Computed values

tetragonal barium magnesium bismuth fluoride (BaMgBiF) (space group P4/nmm), V_Bi center, in the growth limit that most favours this defect by r2SCAN+rVV10 with HSE06 band edges -> formation energy for E_F in the middle of the band gap 1.08 eV
perovskite SrHfS3, Co_Hf center by r2SCAN with HSE06 band edges -> (3+/2+) thermodynamic transition level above the valence band edge 0.45 eV, (3+/2+) thermodynamic transition level below the conduction band edge 1.87 eV, (2+/2-) thermodynamic transition level above the valence band edge 0.96 eV, (2+/2-) thermodynamic transition level below the conduction band edge 1.36 eV, (2-/3-) thermodynamic transition level above the valence band edge 2.20 eV, (2-/3-) thermodynamic transition level below the conduction band edge 0.12 eV